Calculated properties

Calculations on a-Sb36As28Se36 with r2SCAN+rVV10 (remark: a learned potential made the glass; this method failed its lab check; its conductivities tend to be low) yield a thermal conductivity (Allen-Feldman, 300 K) of 0.167 W/mK and a thermal diffusivity coefficient at room temperature of 0.122 mm²/s.
With r2SCAN+rVV10, we obtain for a-Si0.75Zr0.25ON0.667 (remark: a learned potential made the glass; this method failed its lab check; its conductivities tend to be low) a thermal conductivity (Allen-Feldman, 300 K) of 0.893 W/mK and a thermal diffusivity coefficient at room temperature of 0.443 mm²/s.
Calculations on amorphous Sn57Zn20Ga14Al9 oxide with r2SCAN+rVV10 (remark: a learned potential made the glass; this method failed its lab check; its conductivities tend to be low) yield a thermal conductivity (Allen-Feldman, 300 K) of 0.791 W/mK and a thermal diffusivity coefficient at room temperature of 0.317 mm²/s.
Calculations on a-Sb60S40 with r2SCAN+rVV10 (remark: a learned potential made the glass; this method failed its lab check; its conductivities tend to be low) yield a thermal conductivity (Allen-Feldman, 300 K) of 0.176 W/mK and a thermal diffusivity coefficient at room temperature of 0.130 mm²/s.
With r2SCAN+rVV10, we obtain for a-C58Si42 (mass density 2.582 g cm⁻³) (remark: a learned potential made the glass; this method failed its lab check; its conductivities tend to be low) a thermal conductivity (Allen-Feldman, 300 K) of 1.22 W/mK and a thermal diffusivity coefficient at room temperature of 0.611 mm²/s.
With r2SCAN+rVV10, we obtain for amorphous 54SnO2-26HfO2-12SiO2-8WO3 (mol%) (remark: a learned potential made the glass; this method failed its lab check; its conductivities tend to be low) a thermal conductivity (Allen-Feldman, 300 K) of 0.674 W/mK and a thermal diffusivity coefficient at room temperature of 0.291 mm²/s.
Calculations on amorphous 44.3Al2O3-19.7Y2O3-36.1SiO2 (mol%) with r2SCAN+rVV10 (remark: a learned potential made the glass; this method failed its lab check; its conductivities tend to be low) yield a thermal conductivity (Allen-Feldman, 300 K) of 0.980 W/mK and a thermal diffusivity coefficient at room temperature of 0.444 mm²/s.
With r2SCAN+rVV10, we obtain for amorphous 22.1Ga2O3-20.7In2O3-30SnO2-27.1ZnO (mol%) (remark: a learned potential made the glass; this method failed its lab check; its conductivities tend to be low) a thermal conductivity (Allen-Feldman, 300 K) of 0.788 W/mK and a thermal diffusivity coefficient at room temperature of 0.309 mm²/s.
With r2SCAN+rVV10, we obtain for amorphous Ge28As27Te26S19 (remark: a learned potential made the glass; this method failed its lab check; its conductivities tend to be low) a thermal conductivity (Allen-Feldman, 300 K) of 0.151 W/mK and a thermal diffusivity coefficient at room temperature of 0.111 mm²/s.
With r2SCAN+rVV10, we obtain for amorphous Sb41Se59 (remark: a learned potential made the glass; this method failed its lab check; its conductivities tend to be low) a thermal conductivity (Allen-Feldman, 300 K) of 0.188 W/mK and a thermal diffusivity coefficient at room temperature of 0.144 mm²/s.